{"compound": "Ti4ZnAlN2", "space_group": "P-6m2", "method": "PBEsol", "cell volume (8 atoms) [Å³]": 102.4, "volume per atom [Å³]": 12.80}
{"compound": "AlAs4In4N2Sc", "space_group": "#156", "method": "PBEsol", "cell volume [Å³]": 268.9, "number of formula units Z": 1}
{"compound": "GePb8C3", "space_group": "P3m1", "method": "mBEEF", "cell volume (12 atoms) [Å³]": 326.2, "volume per atom [Å³]": 27.19}
{"compound": "cubic ILi", "method": "LDA", "cell volume (8 atoms) [Å³]": 195.7}
{"compound": "Mo3Nb2Ta", "space_group": "#35", "method": "PBEsol", "cell volume [Å³]": 196.0, "number of formula units Z": 2, "volume per atom [Å³]": 16.33}
{"compound": "Cd3MgS3Se", "space_group": "#25", "method": "LDA", "cell volume [Å³]": 192.6, "number of atoms in the cell": 8}
{"compound": "GeO6TeZn", "space_group": "#150", "method": "HSE06", "cell volume (Z = 3) [Å³]": 283.8, "volume per atom [Å³]": 10.51}
{"compound": "LaNiCuSi2", "space_group": "I-4m2", "method": "MACE-MPA-0 (machine-learned potential)", "cell volume [Å³]": 168.0, "number of atoms in the cell": 10}